Simulation summary

Calculations on rubidium lithium molybdate (RbLiMoO4) (space group P63) with PBEsol yield a volume of the conventional unit cell (Z = 2) of 251.0 Å³.